* Pd3B2 in R-3c: PET-OMAD-S (machine-learned potential) ΔHf -0.20 eV per atom
* Ca2 Ge3 Pt4 Zn1 in No. 115: r2SCAN meta-GGA ΔHf -0.84 eV per atom
* O1 Sc1 Se1 in No. 64: DFT (PBEsol) ΔHf -2.39 eV per atom
* Ba2Sr2La2Cu6O13 in Fmm2: r2SCAN meta-GGA ΔHf -2.06 eV per atom
* Al1 Be3 H9 in No. 9: r2SCAN meta-GGA ΔHf -0.05 eV per atom
* Al3 Fe2 Si3 in No. 14: r2SCAN meta-GGA ΔHf -0.21 eV per atom
* bismuth copper oxytelluride in No. 129: r2SCAN meta-GGA ΔHf -0.60 eV per atom
* Ir1 Te4 Y5 in No. 139: r2SCAN+rVV10 ΔHf -1.41 eV per atom